composition & method & Sommerfeld coefficient [mJ/(mol K²)] \\
\hline
CeSn3.05 & experiment & 66 \\
Th & experiment & 4.7 \\